DFT results

According to r2SCAN+rVV10, Mo replacing Al in cubic TiAl3 (1 of 24 replaced) has a density of states N(E) averaged over approximately EF ± 0.4 eV of 0.468 states/eV per atom.

According to r²SCAN, a neutral Zr-on-Hf antisite in HfZr2N3 (space group P-6m2) (48-atom cell) has a density of states N(E) averaged over approximately EF ± 0.4 eV of 0.237 states/eV per atom.